1. CaGe2 (calcium digermanide) [#164]: r²SCAN Im ε_inter at ħω = 0.5 eV 1.5, Im ε_inter at ħω = 0.75 eV 0.90, Im ε_inter at ħω = 1 eV 2.6, Im ε_inter at ħω = 1.25 eV 4.7, Im ε_inter at ħω = 1.5 eV 6.7, Im ε_inter at ħω = 2 eV 13
2. SrMg3Pd2 [#191]: r²SCAN Im ε_inter at ħω = 3 eV 5.5, Im ε_inter at ħω = 5 eV 2.7
3. ScHfRh2 [#123]: r²SCAN Im ε_inter at ħω = 0.5 eV 50, Im ε_inter at ħω = 0.75 eV 21, Im ε_inter at ħω = 1 eV 10, Im ε_inter at ħω = 1.25 eV 9.3, Im ε_inter at ħω = 1.5 eV 11, Im ε_inter at ħω = 2 eV 9.0
4. Ba5Ga2Al3Pb [P-6m2]: r²SCAN Im ε_inter at ħω = 0.5 eV 18, Im ε_inter at ħω = 0.75 eV 14, Im ε_inter at ħω = 1 eV 24, Im ε_inter at ħω = 1.25 eV 27, Im ε_inter at ħω = 1.5 eV 20, Im ε_inter at ħω = 2 eV 19
5. Sc4Ir7Ga6 [#229]: r²SCAN Im ε_inter at ħω = 0.5 eV 99, Im ε_inter at ħω = 0.75 eV 66, Im ε_inter at ħω = 1 eV 32, Im ε_inter at ħω = 1.25 eV 20, Im ε_inter at ħω = 1.5 eV 14, Im ε_inter at ħω = 2 eV 12
6. Cu7ZnSi2 [I4/mmm]: r²SCAN Im ε_inter at ħω = 3 eV 5.2, Im ε_inter at ħω = 5 eV 6.7
7. LaMnCuC [#129]: r²SCAN Im ε_inter at ħω = 3 eV 12, Im ε_inter at ħω = 5 eV 8.6
8. La3Au4Ga4 [#71]: r²SCAN Im ε_inter at ħω = 3 eV 8.5, Im ε_inter at ħω = 5 eV 8.3
9. Mg2AlSi2 [#127]: r²SCAN Im ε_inter at ħω = 0.5 eV 20, Im ε_inter at ħω = 0.75 eV 11, Im ε_inter at ħω = 1 eV 18, Im ε_inter at ħω = 1.25 eV 17, Im ε_inter at ħω = 1.5 eV 24, Im ε_inter at ħω = 2 eV 36
10. UPuFeIr [#216]: r²SCAN Im ε_inter at ħω = 3 eV 19, Im ε_inter at ħω = 5 eV 14
11. Au2BiSb [#59]: r2SCAN+rVV10 Im ε_inter at ħω = 3 eV 16, Im ε_inter at ħω = 5 eV 5.4
12. Ba2Pt6InAl [#166]: r²SCAN Im ε_inter at ħω = 3 eV 12, Im ε_inter at ħω = 5 eV 5.1
13. PtAuSb4 [P21/c]: r²SCAN Im ε_inter at ħω = 0.5 eV 20, Im ε_inter at ħω = 0.75 eV 17, Im ε_inter at ħω = 1 eV 14, Im ε_inter at ħω = 1.25 eV 29, Im ε_inter at ħω = 1.5 eV 35, Im ε_inter at ħω = 2 eV 33
14. Ba2AgTe4 [P-4m2]: r2SCAN+rVV10 Im ε_inter at ħω = 0.5 eV 14, Im ε_inter at ħω = 0.75 eV 4.8, Im ε_inter at ħω = 1 eV 2.3, Im ε_inter at ħω = 1.25 eV 2.4, Im ε_inter at ħω = 1.5 eV 0.75, Im ε_inter at ħω = 2 eV 0.45
15. Hf2Ni4ZnIn [#164]: r²SCAN Im ε_inter at ħω = 3 eV 13, Im ε_inter at ħω = 5 eV 8.7
16. TaNb12In3 [Pmmm]: r²SCAN Im ε_inter at ħω = 0.5 eV 131, Im ε_inter at ħω = 0.75 eV 75, Im ε_inter at ħω = 1 eV 51, Im ε_inter at ħω = 1.25 eV 42, Im ε_inter at ħω = 1.5 eV 35, Im ε_inter at ħω = 2 eV 25
17. Pt3Cu12Au [#123]: r²SCAN Im ε_inter at ħω = 3 eV 9.8, Im ε_inter at ħω = 5 eV 4.9
18. Y2PtGa3 [#8]: r²SCAN Im ε_inter at ħω = 0.5 eV 48, Im ε_inter at ħω = 0.75 eV 40, Im ε_inter at ħω = 1 eV 34, Im ε_inter at ħω = 1.25 eV 26, Im ε_inter at ħω = 1.5 eV 23, Im ε_inter at ħω = 2 eV 20
19. Ti2VPdN [#123]: r²SCAN Im ε_inter at ħω = 0.5 eV 34, Im ε_inter at ħω = 0.75 eV 31, Im ε_inter at ħω = 1 eV 28, Im ε_inter at ħω = 1.25 eV 29, Im ε_inter at ħω = 1.5 eV 28, Im ε_inter at ħω = 2 eV 25
20. Y2Zn17 [#166]: r²SCAN Im ε_inter at ħω = 3 eV 22, Im ε_inter at ħω = 5 eV 5.3
21. LaRhSn3 [#10]: r²SCAN Im ε_inter at ħω = 3 eV 16, Im ε_inter at ħω = 5 eV 9.7
22. Y2ScRu2 [#71]: r²SCAN Im ε_inter at ħω = 0.5 eV 53, Im ε_inter at ħω = 0.75 eV 43, Im ε_inter at ħω = 1 eV 37, Im ε_inter at ħω = 1.25 eV 26, Im ε_inter at ħω = 1.5 eV 25, Im ε_inter at ħω = 2 eV 21
23. Ba3Pd3Ga8 [Immm]: r²SCAN Im ε_inter at ħω = 3 eV 13, Im ε_inter at ħω = 5 eV 6.0
24. BaInGeF [P4/nmm]: r2SCAN+rVV10 Im ε_inter at ħω = 0.5 eV 1.1, Im ε_inter at ħω = 0.75 eV 0.61, Im ε_inter at ħω = 1 eV 0.50, Im ε_inter at ħω = 1.25 eV 0.23, Im ε_inter at ħω = 1.5 eV 0.52, Im ε_inter at ħω = 2 eV 15